## sodium ferrite in R3̄m, temperature: 300, mass of: Na, mass: 107.9
Boltzmann equation in PET-OMat, on a structure that the potential relaxed and DFT didn't, with Na's mass set to 107.9 results
coherence fraction κC/κL at 300 K (MLIP, BTE, one element's mass changed): 2.41 %
Γ_4ph/Γ_total of heat-carrying modes (300 K, MLIP-based BTE, modified mass for one element): 12.1 %
phonon mean free path at 50% cumulative lattice thermal conductivity at 300 K (BTE, machine-learning potential, one element's mass changed): 22.6 nm
κ_lat(300 K) along the a axis from the BTE with MLIP force constants and mass substitution on one element: 9.75 W/mK
lattice thermal conductivity along the b axis at 300 K from the Boltzmann transport equation using a machine-learning potential with the atomic mass of one element changed: 9.75 W/mK
phonon thermal conductivity in the c direction at 300 K from the Boltzmann transport equation using a machine-learned interatomic potential, with one element's mass altered: 7.40 W/mK